With HSE06 + spin-orbit coupling, we obtain for p-type carriers in SrAgSeF (P4/nmm, #129) a Seebeck coefficient at 900 K (doping 1e+18 per cm³) of 704 μV/K, a Seebeck coefficient at 900 K (doping 1e+19 per cm³) of 506 μV/K, a Seebeck coefficient at 900 K (doping 1e+20 per cm³) of 312 μV/K and a Seebeck coefficient at 900 K (doping 1e+21 per cm³) of 139 μV/K. Calculations on p-type carriers in Cs2TlBiF6 (Fm-3m, #225) with HSE06 + spin-orbit coupling yield a Seebeck coefficient at 900 K (doping 1e+18 per cm³) of 515 μV/K, a Seebeck coefficient at 900 K (doping 1e+19 per cm³) of 319 μV/K and a Seebeck coefficient at 900 K (doping 1e+20 per cm³) of 143 μV/K. With r2SCAN + spin-orbit coupling, we obtain for conduction electrons in Bi4Te3S3 (R3m, #160) (remark: The undoped crystal's own electrons and holes change the coefficient by 10 μV/K or more up to 10¹⁹ per cm³ at 300 K, up to 10²⁰ at 600 K and up to 10²⁰ at 900 K, and the second set's often at heavier doping and lower temperature too. Those values, of which some even have their sign reversed, hang on the gap, and on giving electrons and holes the same relaxation time. r2SCAN usually makes a gap too narrow. HSE06 gives these bands a gap of 0.03 eV) a Seebeck coefficient at 900 K (doping 1e+20 per cm³) of -87 μV/K. Calculations on holes in BaAgBiSe3 (P21/m) with HSE06 + spin-orbit coupling yield a Seebeck coefficient at 900 K (doping 1e+18 per cm³) of 313 μV/K, a Seebeck coefficient at 900 K (doping 1e+19 per cm³) of 478 μV/K, a Seebeck coefficient at 900 K (doping 1e+20 per cm³) of 286 μV/K and a Seebeck coefficient at 900 K (doping 1e+21 per cm³) of 98 μV/K. With HSE06 + spin-orbit coupling, we obtain for p-type carriers in Y2AgAuO4 (P-6m2, #187) a Seebeck coefficient at 900 K (doping 1e+18 per cm³) of 788 μV/K, a Seebeck coefficient at 900 K (doping 1e+19 per cm³) of 590 μV/K, a Seebeck coefficient at 900 K (doping 1e+20 per cm³) of 391 μV/K and a Seebeck coefficient at 900 K (doping 1e+21 per cm³) of 184 μV/K. Calculations on p-type carriers in In2Te3 (Cc, #9) with HSE06 + spin-orbit coupling yield a Seebeck coefficient at 900 K (doping 1e+18 per cm³) of 582 μV/K, a Seebeck coefficient at 900 K (doping 1e+19 per cm³) of 394 μV/K, a Seebeck coefficient at 900 K (doping 1e+20 per cm³) of 214 μV/K and a Seebeck coefficient at 900 K (doping 1e+21 per cm³) of 84 μV/K. Calculations on electrons in BaLa2O4 (Cmcm) with r2SCAN + spin-orbit coupling yield a Seebeck coefficient at 900 K (doping 1e+18 per cm³) of -606 μV/K, a Seebeck coefficient at 900 K (doping 1e+19 per cm³) of -408 μV/K, a Seebeck coefficient at 900 K (doping 1e+20 per cm³) of -217 μV/K and a Seebeck coefficient at 900 K (doping 1e+21 per cm³) of -72 μV/K. Calculations on holes in Ba2Si (Pnma) with r2SCAN + spin-orbit coupling (remark: The undoped crystal's own electrons and holes change the coefficient by 10 μV/K or more up to 10¹⁸ per cm³ at 300 K, up to 10¹⁹ at 600 K and up to 10²⁰ at 900 K, and the second set's often at heavier doping and lower temperature too. Those values, of which some even have their sign reversed, hang on the gap, and on giving electrons and holes the same relaxation time. r2SCAN usually makes a gap too narrow. HSE06 gives these bands a gap of 0.32 eV) yield a Seebeck coefficient at 900 K (doping 1e+20 per cm³) of 202 μV/K and a Seebeck coefficient at 900 K (doping 1e+21 per cm³) of 134 μV/K. With r2SCAN+U + spin-orbit coupling, we obtain for conduction electrons in hexagonal SrNiO3 a Seebeck coefficient at 900 K (doping 1e+18 per cm³) of -832 μV/K, a Seebeck coefficient at 900 K (doping 1e+19 per cm³) of -634 μV/K, a Seebeck coefficient at 900 K (doping 1e+20 per cm³) of -436 μV/K and a Seebeck coefficient at 900 K (doping 1e+21 per cm³) of -240 μV/K. With HSE06 + spin-orbit coupling, we obtain for p-type carriers in In3AsSe3 (Cm, #8) a Seebeck coefficient at 900 K (doping 1e+18 per cm³) of 513 μV/K, a Seebeck coefficient at 900 K (doping 1e+19 per cm³) of 475 μV/K, a Seebeck coefficient at 900 K (doping 1e+20 per cm³) of 278 μV/K and a Seebeck coefficient at 900 K (doping 1e+21 per cm³) of 81 μV/K. Calculations on holes in HfCoAs (Pnma) with r2SCAN + spin-orbit coupling (remark: The undoped crystal's own electrons and holes change the coefficient by 10 μV/K or more up to 10²¹ per cm³ at 300 K, up to 10²¹ at 600 K and up to 10²¹ at 900 K, and the second set's often at heavier doping and lower temperature too. Those values, of which some even have their sign reversed, hang on the overlap, and on giving electrons and holes the same relaxation time. r2SCAN can close a real gap. HSE06 gives these bands no gap) yield a Seebeck coefficient at 900 K (doping 1e+18 per cm³) of -44 μV/K, a Seebeck coefficient at 900 K (doping 1e+19 per cm³) of -43 μV/K, a Seebeck coefficient at 900 K (doping 1e+20 per cm³) of -38 μV/K and a Seebeck coefficient at 900 K (doping 1e+21 per cm³) of 18 μV/K. Calculations on p-type carriers in Pt2SeS (P-4m2, #115) with r2SCAN + spin-orbit coupling (remark: The undoped crystal's own electrons and holes change the coefficient by 10 μV/K or more up to 10¹⁹ per cm³ at 600 K and up to 10²⁰ at 900 K, and the second set's often at heavier doping and lower temperature too. Those values hang on the gap, and on giving electrons and holes the same relaxation time. r2SCAN usually makes a gap too narrow. HSE06 gives these bands a gap of 1.38 eV) yield a Seebeck coefficient at 900 K (doping 1e+18 per cm³) of 13 μV/K, a Seebeck coefficient at 900 K (doping 1e+19 per cm³) of 160 μV/K, a Seebeck coefficient at 900 K (doping 1e+20 per cm³) of 376 μV/K and a Seebeck coefficient at 900 K (doping 1e+21 per cm³) of 212 μV/K. With HSE06 + spin-orbit coupling, we obtain for conduction electrons in BaMgS2 (Pmmn, #59) a Seebeck coefficient at 900 K (doping 1e+18 per cm³) of -550 μV/K, a Seebeck coefficient at 900 K (doping 1e+19 per cm³) of -353 μV/K and a Seebeck coefficient at 900 K (doping 1e+20 per cm³) of -169 μV/K. With HSE06 + spin-orbit coupling, we obtain for p-type carriers in brannerite-type MgV2O6 a Seebeck coefficient at 900 K (doping 1e+18 per cm³) of 826 μV/K, a Seebeck coefficient at 900 K (doping 1e+19 per cm³) of 628 μV/K, a Seebeck coefficient at 900 K (doping 1e+20 per cm³) of 430 μV/K and a Seebeck coefficient at 900 K (doping 1e+21 per cm³) of 233 μV/K. Calculations on p-type carriers in SrBiO3 (C2/c, #15) with r2SCAN + spin-orbit coupling (remark: The undoped crystal's own electrons and holes change the coefficient by 10 μV/K or more up to 10¹⁸ per cm³ at 600 K and up to 10¹⁹ at 900 K, and the second set's often at heavier doping and lower temperature too. Those values, of which some even have their sign reversed, hang on the gap, and on giving electrons and holes the same relaxation time. r2SCAN usually makes a gap too narrow. HSE06 gives these bands a gap of 1.29 eV) yield a Seebeck coefficient at 900 K (doping 1e+18 per cm³) of -45 μV/K, a Seebeck coefficient at 900 K (doping 1e+19 per cm³) of 499 μV/K, a Seebeck coefficient at 900 K (doping 1e+20 per cm³) of 358 μV/K and a Seebeck coefficient at 900 K (doping 1e+21 per cm³) of 158 μV/K. With HSE06, we obtain for conduction electrons in cubic Dy2O3 a Seebeck coefficient at 900 K (doping 1e+18 per cm³) of -543 μV/K, a Seebeck coefficient at 900 K (doping 1e+19 per cm³) of -346 μV/K and a Seebeck coefficient at 900 K (doping 1e+20 per cm³) of -163 μV/K. With r2SCAN + spin-orbit coupling, we obtain for p-type carriers in C4H14O6P2Sn (P21/c, #14) (remark: The holes are so heavy that they may hop rather than move in bands, which the calculation assumes) a Seebeck coefficient at 900 K (doping 1e+18 per cm³) of 778 μV/K, a Seebeck coefficient at 900 K (doping 1e+19 per cm³) of 580 μV/K, a Seebeck coefficient at 900 K (doping 1e+20 per cm³) of 381 μV/K and a Seebeck coefficient at 900 K (doping 1e+21 per cm³) of 179 μV/K. With HSE06 + spin-orbit coupling, we obtain for p-type carriers in ZrCuSiAs (P4/nmm, #129) a Seebeck coefficient at 900 K (doping 1e+18 per cm³) of -17 μV/K, a Seebeck coefficient at 900 K (doping 1e+19 per cm³) of -17 μV/K, a Seebeck coefficient at 900 K (doping 1e+20 per cm³) of -17 μV/K and a Seebeck coefficient at 900 K (doping 1e+21 per cm³) of -13 μV/K. With HSE06 + spin-orbit coupling, we obtain for conduction electrons in Hg(NO3)(OH) (P21/c, #14) a Seebeck coefficient at 900 K (doping 1e+18 per cm³) of -590 μV/K, a Seebeck coefficient at 900 K (doping 1e+19 per cm³) of -393 μV/K, a Seebeck coefficient at 900 K (doping 1e+20 per cm³) of -204 μV/K and a Seebeck coefficient at 900 K (doping 1e+21 per cm³) of -63 μV/K. With r2SCAN + spin-orbit coupling, we obtain for holes in CsAu2F7 (C2/c) (remark: The holes are so heavy that they may hop rather than move in bands, which the calculation assumes) a Seebeck coefficient at 900 K (doping 1e+18 per cm³) of 814 μV/K, a Seebeck coefficient at 900 K (doping 1e+19 per cm³) of 616 μV/K, a Seebeck coefficient at 900 K (doping 1e+20 per cm³) of 418 μV/K and a Seebeck coefficient at 900 K (doping 1e+21 per cm³) of 218 μV/K. With HSE06 + spin-orbit coupling, we obtain for conduction electrons in InAlO2 (R-3m, #166) a Seebeck coefficient at 900 K (doping 1e+18 per cm³) of 78 μV/K, a Seebeck coefficient at 900 K (doping 1e+19 per cm³) of -98 μV/K, a Seebeck coefficient at 900 K (doping 1e+20 per cm³) of -242 μV/K and a Seebeck coefficient at 900 K (doping 1e+21 per cm³) of -108 μV/K. With HSE06 + spin-orbit coupling, we obtain for p-type carriers in Cs3OCl (Pnma, #62) (remark: The holes are so heavy that they may hop rather than move in bands, which the calculation assumes) a Seebeck coefficient at 900 K (doping 1e+18 per cm³) of 861 μV/K, a Seebeck coefficient at 900 K (doping 1e+19 per cm³) of 662 μV/K, a Seebeck coefficient at 900 K (doping 1e+20 per cm³) of 464 μV/K and a Seebeck coefficient at 900 K (doping 1e+21 per cm³) of 266 μV/K. Calculations on p-type carriers in Ba2B10O17 (P-1, #2) with r2SCAN + spin-orbit coupling (remark: The holes are so heavy that they may hop rather than move in bands, which the calculation assumes) yield a Seebeck coefficient at 900 K (doping 1e+18 per cm³) of 786 μV/K, a Seebeck coefficient at 900 K (doping 1e+19 per cm³) of 588 μV/K, a Seebeck coefficient at 900 K (doping 1e+20 per cm³) of 389 μV/K and a Seebeck coefficient at 900 K (doping 1e+21 per cm³) of 190 μV/K. Calculations on p-type carriers in Ca2Al2O5 (Fmmm, #69) with r2SCAN + spin-orbit coupling yield a Seebeck coefficient at 900 K (doping 1e+18 per cm³) of 688 μV/K, a Seebeck coefficient at 900 K (doping 1e+19 per cm³) of 490 μV/K, a Seebeck coefficient at 900 K (doping 1e+20 per cm³) of 292 μV/K and a Seebeck coefficient at 900 K (doping 1e+21 per cm³) of 105 μV/K.